Computed values

We ran hybrid DFT (HSE06) on TaCu$_3$Te$_3$Se in R3m and found that its high-frequency dielectric constant ε$_∞$ is 7.51, its RI is 2.74, its birefringence δ is 0.092, its reflectance R (hν < E$_g$) is 0.217 and its optical polarizability is 32.5 Å³ per formula unit.
We ran hybrid DFT (HSE06) on holmium pentaphosphide in P2$_1$/m and found that its high-frequency dielectric constant ε$_∞$ is 10.6, its RI is 3.26, its birefringence δ is 0.176, its reflectance R (hν < E$_g$) is 0.281 and its optical polarizability is 22.0 Å³ per formula unit.
When VCaBaF$_6$ in P$\bar{3}$1c is calculated with hybrid DFT (HSE06), the high-frequency dielectric constant ε$_∞$ is 2.07, the RI is 1.44, the birefringence δ is 0.017, the reflectance R (hν < E$_g$) is 0.032 and the optical polarizability is 9.82 Å³ per formula unit.
We ran hybrid DFT (HSE06) on Ba2SmMoO6 in P-1 and found that its high-frequency dielectric constant ε$_∞$ is 4.60, its RI is 2.14, its birefringence δ is 0.032, its reflectance R (hν < E$_g$) is 0.132 and its optical polarizability is 20.0 Å³ per formula unit.
When 3C-silicon carbide in F$\bar{4}$3m is calculated with DFT (r2SCAN), the high-frequency dielectric constant ε$_∞$ is 6.52, the lowest zone-center optical phonon frequency is 799 cm-1, the highest Γ-point phonon frequency including LO–TO splitting is 979 cm-1 and the average frequency of the IR-active modes is 799 cm-1. Measurements on it find an electronic permittivity of 6.52 (3C, 300 K).
We ran DFT (r2SCAN) on ordered Sr$_{0.25}$Ca$_{0.75}$O in R$\bar{3}$m and found that its high-frequency dielectric constant ε$_∞$ is 3.54, its lowest zone-center optical phonon frequency is 104 cm-1 and its highest Γ-point phonon frequency including LO–TO splitting is 544 cm-1.
We ran r²SCAN+rVV10 and HSE06 on ZnGdCsSe$_3$ in Cmcm and found that its high-frequency dielectric constant ε$_∞$ is 4.94, its ε$_{ionic}$ is 5.30, its RI is 2.22, its birefringence δ is 0.294, its reflectance R (hν < E$_g$) is 0.144 and its optical polarizability is 24.5 Å³ per formula unit.
We ran r²SCAN and HSE06 on RhEuSr$_3$O$_6$ in R$\bar{3}$c and found that its high-frequency dielectric constant ε$_∞$ is 4.28, its ε$_{ionic}$ is 10.2, its RI is 2.07, its birefringence δ is 0.235, its reflectance R (hν < E$_g$) is 0.121 and its optical polarizability is 19.8 Å³ per formula unit.
We ran revPBE+D3 on 6H-B phase of NiBa$_3$Sb$_2$O$_9$ and found that its high-frequency dielectric constant ε$_∞$ is 5.87.
When SrTiF6 in Fm-3m is calculated with DFT (r2SCAN) (remark: has imaginary modes), the high-frequency dielectric constant ε$_∞$ is 1.97, the ε$_{ionic}$ is 3.55, the RI is 1.40, the birefringence δ is 0.000, the reflectance R (hν < E$_g$) is 0.028 and the optical polarizability is 9.21 Å³ per formula unit.
When Sn$_2$MnZnO$_6$ in R3 is calculated with hybrid DFT (HSE06), the high-frequency dielectric constant ε$_∞$ is 4.00, the RI is 2.00, the birefringence δ is 0.070, the reflectance R (hν < E$_g$) is 0.111 and the optical polarizability is 14.0 Å³ per formula unit.
We ran r²SCAN and r²SCAN+rVV10 on TeOF$_2$ in P2$_1$ and found that its high-frequency dielectric constant ε$_∞$ is 3.24, its ε$_{ionic}$ is 8.53, its RI is 1.80, its birefringence δ is 0.044, its reflectance R (hν < E$_g$) is 0.082 and its optical polarizability is 5.97 Å³ per formula unit.
When VInSbO$_6$ in C2/c is calculated with r²SCAN+U and HSE06, the high-frequency dielectric constant ε$_∞$ is 4.59, the ε$_{ionic}$ is 13.4, the RI is 2.14, the birefringence δ is 0.258, the reflectance R (hν < E$_g$) is 0.132 and the optical polarizability is 13.5 Å³ per formula unit.
When MnGe$_2$F$_6$ in P2$_1$/c is calculated with hybrid DFT (HSE06), the high-frequency dielectric constant ε$_∞$ is 2.46, the RI is 1.57, the birefringence δ is 0.104, the reflectance R (hν < E$_g$) is 0.049 and the optical polarizability is 11.6 Å³ per formula unit.
We ran DFT (r2SCAN) on RbSn$_2$As$_3$O$_{12}$ in R$\bar{3}$c (remark: has imaginary modes) and found that its high-frequency dielectric constant ε$_∞$ is 2.96, its RI is 1.72, its birefringence δ is 0.025, its reflectance R (hν < E$_g$) is 0.070, its optical polarizability is 26.2 Å³ per formula unit and its highest polar LO phonon frequency is 1008 cm-1.
We ran hybrid DFT (HSE06) on Al$_2$ScLa$_3$O$_9$ in P$\bar{3}$m1 and found that its high-frequency dielectric constant ε$_∞$ is 4.40, its RI is 2.10, its birefringence δ is 0.004, its reflectance R (hν < E$_g$) is 0.126 and its optical polarizability is 22.1 Å³ per formula unit.
We ran hybrid DFT (HSE06) on Tb$_2$Ba$_3$O$_5$Cl$_2$ in I4/mmm and found that its high-frequency dielectric constant ε$_∞$ is 3.49, its RI is 1.87, its birefringence δ is 0.016, its reflectance R (hν < E$_g$) is 0.092 and its optical polarizability is 26.7 Å³ per formula unit.
When kieserite-type NiSeO$_4$·H$_2$O is calculated with r²SCAN+U and HSE06, the high-frequency dielectric constant ε$_∞$ is 2.96, the ε$_{ionic}$ is 2.95, the RI is 1.72, the birefringence δ is 0.102, the reflectance R (hν < E$_g$) is 0.070 and the optical polarizability is 8.79 Å³ per formula unit.
We ran r²SCAN and r²SCAN+rVV10 on CBTSe in Ama2 and found that its high-frequency dielectric constant ε$_∞$ is 8.66, its ε$_{ionic}$ is 3.65, its RI is 2.94, its birefringence δ is 0.322, its reflectance R (hν < E$_g$) is 0.243 and its optical polarizability is 35.8 Å³ per formula unit.
We ran r²SCAN+U and HSE06 on V$_3$NbO$_8$ in Cm and found that its high-frequency dielectric constant ε$_∞$ is 5.03, its ε$_{ionic}$ is 10.5, its RI is 2.24, its birefringence δ is 0.154, its reflectance R (hν < E$_g$) is 0.147 and its optical polarizability is 20.0 Å³ per formula unit.
When calcium copper selenite in C2/c is calculated with hybrid DFT (HSE06), the high-frequency dielectric constant ε$_∞$ is 3.36, the RI is 1.83, the birefringence δ is 0.226, the reflectance R (hν < E$_g$) is 0.086 and the optical polarizability is 14.9 Å³ per formula unit.
When AlWO4 in P21/c is calculated with hybrid DFT (HSE06), the high-frequency dielectric constant ε$_∞$ is 5.59, the RI is 2.37, the birefringence δ is 0.304, the reflectance R (hν < E$_g$) is 0.165 and the optical polarizability is 8.79 Å³ per formula unit.
When AsS$_2$ in C2/m is calculated with r²SCAN and r²SCAN+rVV10 (remark: has imaginary modes), the high-frequency dielectric constant ε$_∞$ is 12.2, the RI is 3.49, the birefringence δ is 1.537, the reflectance R (hν < E$_g$) is 0.308, the optical polarizability is 12.2 Å³ per formula unit and the highest polar LO phonon frequency is 400 cm-1.
We ran r²SCAN+U and HSE06 on BaFe$_2$O$_7$B$_2$ in R32 and found that its high-frequency dielectric constant ε$_∞$ is 2.88, its ε$_{ionic}$ is 4.02, its RI is 1.70, its birefringence δ is 0.060, its reflectance R (hν < E$_g$) is 0.067 and its optical polarizability is 17.9 Å³ per formula unit.